DFT results

According to r2SCAN+rVV10, Y2Ni2IBr (space group P3m1) has an energy above the convex hull of 3 meV/atom, a cohesive energy per atom of 4.65 eV per atom, a N(E_F) of 0.61 per eV per atom, an unrenormalised electronic heat capacity coefficient of 8.64 mJ/(mol K²), a ρ of 5.55 g/cm^3 and a ΔE_f with SOC of -1.071 eV per atom.
According to PBEsol+DMFT, Zr2NiAl (space group Pmm2) has an electronic heat capacity coefficient of 12.396 mJ/(mol K²).
At the r2SCAN+U level, Ag2NiF6 (space group P42/mnm) shows an energy above the convex hull of 50 meV/atom, a N(E_F) of 0.05 per eV per atom, an unrenormalised electronic heat capacity coefficient of 1.08 mJ/(mol K²) and a ρ of 5.39 g/cm^3.
At the r²SCAN level, Mg2NbIr3 (space group Cmmm) shows an energy above the convex hull of 0.0 meV/atom, a cohesive energy per atom of 5.79 eV per atom, a N(E_F) of 0.19 per eV per atom, an unrenormalised electronic heat capacity coefficient of 2.70 mJ/(mol K²), a ρ of 13.01 g/cm^3 and a ΔE_f with SOC of -0.563 eV per atom.